First-principles data

r²SCAN run on Pb₂HIO₆ in P1 finished: first-neighbor distance r(H–O) = 0.98 Å, first-neighbor distance r(I–O) = 1.83 Å, first-neighbor distance r(Pb–O) = 2.45 Å
r²SCAN run on SrFeAl4 in Pmma finished: first-neighbor distance r(Fe–Al) = 2.35 Å, first-neighbor distance r(Sr–Fe) = 3.22 Å
r2SCAN+rVV10 run on PdSiSe₃ in C2/m finished: first-neighbor distance r(Si–Se) = 2.28 Å, first-neighbor distance r(Pd–Se) = 2.45 Å
r2SCAN+rVV10 run on C₁₈H₁₅ClO₄ in P2₁ finished: first-neighbor distance r(C–H) = 1.08 Å, first-neighbor distance r(C–O) = 1.21 Å, first-neighbor distance r(C–C) = 1.38 Å, first-neighbor distance r(C–Cl) = 1.73 Å
r²SCAN run on Na₂Ca₂Ta₃O₁₀ in I4/mmm finished: first-neighbor distance r(Ta–O) = 1.84 Å, first-neighbor distance r(Na–O) = 2.24 Å, first-neighbor distance r(Ca–O) = 2.55 Å
r2SCAN+rVV10 run on CsCeVS₄ in P2₁/m finished: first-neighbor distance r(V–S) = 2.17 Å, first-neighbor distance r(Ce–S) = 2.87 Å, first-neighbor distance r(Cs–S) = 3.46 Å
r²SCAN run on RbSbBrF₃ in P1̄ finished: first-neighbor distance r(Sb–F) = 1.96 Å, first-neighbor distance r(Rb–F) = 2.82 Å, first-neighbor distance r(Sb–Br) = 3.07 Å
r²SCAN run on CaGeSi in R3̄m finished: first-neighbor distance r(Si–Si) = 2.41 Å, first-neighbor distance r(Ge–Ge) = 2.52 Å, first-neighbor distance r(Ca–Si) = 3.02 Å
r²SCAN run on Ba₂ZrO₃ in Immm finished: first-neighbor distance r(Zr–O) = 2.09 Å, first-neighbor distance r(Ba–O) = 2.74 Å
r2SCAN+rVV10 run on RbMgP in P4/nmm finished: first-neighbor distance r(Mg–P) = 2.63 Å, first-neighbor distance r(Rb–P) = 3.49 Å
r²SCAN run on Ca2Cu3Zn2 in C2/m finished: first-neighbor distance r(Cu–Zn) = 2.47 Å, first-neighbor distance r(Ca–Zn) = 2.96 Å
r2SCAN+U run on Sr₂MnTiO₆ in P4/mmm finished: first-neighbor distance r(Mn–O) = 1.88 Å, first-neighbor distance r(Ti–O) = 1.93 Å, first-neighbor distance r(Sr–O) = 2.69 Å
r²SCAN run on HfTe₃O₈ in Ia3̄ finished: first-neighbor distance r(Te–O) = 1.87 Å, first-neighbor distance r(Hf–O) = 2.07 Å
r2SCAN+rVV10 run on RbBeGaBr₄ in P2₁/m finished: first-neighbor distance r(Be–Br) = 2.17 Å, first-neighbor distance r(Ga–Br) = 2.98 Å, first-neighbor distance r(Rb–Br) = 3.36 Å
r²SCAN run on Ag2Nb4O7(SeO3)4 in P-1 finished: first-neighbor distance r(Se–O) = 1.67 Å, first-neighbor distance r(Nb–O) = 1.80 Å, first-neighbor distance r(Ag–O) = 2.37 Å
r2SCAN+U+rVV10 run on Ag₃WCl₈ in C222 finished: first-neighbor distance r(W–Cl) = 2.28 Å, first-neighbor distance r(Ag–Cl) = 2.48 Å
r2SCAN+rVV10 run on Rb4AuBr3 in Cmmm finished: first-neighbor distance r(Rb–Br) = 3.41 Å, first-neighbor distance r(Rb–Au) = 3.43 Å
r2SCAN+U run on SrCuF4 in Cmc21 finished: first-neighbor distance r(Cu–F) = 1.86 Å, first-neighbor distance r(Sr–F) = 2.48 Å
r²SCAN run on WFe₃Pt₁₂ in P4/mmm finished: first-neighbor distance r(Fe–Pt) = 2.68 Å, first-neighbor distance r(Pt–Pt) = 2.75 Å, first-neighbor distance r(W–Pt) = 2.75 Å
r²SCAN run on AgSn in P63/mmc finished: first-neighbor distance r(Ag–Ag) = 2.79 Å, first-neighbor distance r(Ag–Sn) = 2.89 Å
r²SCAN run on Rh₆Ir₂Cu in C2/m finished: first-neighbor distance r(Rh–Ir) = 2.65 Å, first-neighbor distance r(Rh–Cu) = 2.66 Å
r²SCAN run on Mg₁₇PdGa₁₁ in Cm finished: first-neighbor distance r(Pd–Ga) = 2.57 Å, first-neighbor distance r(Ga–Ga) = 2.62 Å, first-neighbor distance r(Mg–Pd) = 2.77 Å, first-neighbor distance r(Mg–Ga) = 2.80 Å, first-neighbor distance r(Mg–Mg) = 2.98 Å
r²SCAN run on Y₄PtPSe₂ in P2/m finished: first-neighbor distance r(Y–P) = 2.81 Å, first-neighbor distance r(Y–Pt) = 2.81 Å, first-neighbor distance r(Y–Se) = 2.95 Å
r²SCAN run on MgRhSn in P6̄2m finished: first-neighbor distance r(Rh–Sn) = 2.70 Å, first-neighbor distance r(Mg–Rh) = 2.86 Å
r2SCAN+rVV10 run on (NH₄)₂TiP₄O₁₃ in P1̄ finished: first-neighbor distance r(N–H) = 1.02 Å, first-neighbor distance r(P–O) = 1.46 Å, first-neighbor distance r(Ti–O) = 1.91 Å
r2SCAN+rVV10 run on CsBiZnSe₃ in P2₁/m finished: first-neighbor distance r(Zn–Se) = 2.44 Å, first-neighbor distance r(Bi–Se) = 2.77 Å, first-neighbor distance r(Cs–Se) = 3.61 Å
r2SCAN+U run on BiFe₂ScO₆ in R3 finished: first-neighbor distance r(Fe–O) = 1.95 Å, first-neighbor distance r(Sc–O) = 2.14 Å, first-neighbor distance r(Bi–O) = 2.34 Å
r²SCAN run on CmIn in P4/mmm finished: shortest Cm–In bond length = 3.35 Å
r2SCAN+U run on K₃NpPu₂O₉ in Cm finished: first-neighbor distance r(Np–O) = 2.05 Å, first-neighbor distance r(Pu–O) = 2.09 Å, first-neighbor distance r(K–O) = 3.01 Å
r²SCAN run on Ti₄TaFe in C2/m finished: first-neighbor distance r(Ti–Fe) = 2.43 Å, first-neighbor distance r(Ti–Ti) = 2.65 Å, first-neighbor distance r(Ta–Fe) = 2.72 Å
r2SCAN+rVV10 run on RbPa₂Br₈ in P1̄ finished: first-neighbor distance r(Pa–Br) = 2.76 Å, first-neighbor distance r(Rb–Br) = 3.42 Å
r²SCAN run on CaPd₆Cu₆ in Immm finished: first-neighbor distance r(Cu–Cu) = 2.46 Å, first-neighbor distance r(Pd–Cu) = 2.56 Å, first-neighbor distance r(Ca–Pd) = 2.96 Å